DFT results

[LDA against the same mixture] SrInGaO4 (Pnma), compare: mixture: energy above the competing phase assemblage in the local-density approximation = 24 meV atom⁻¹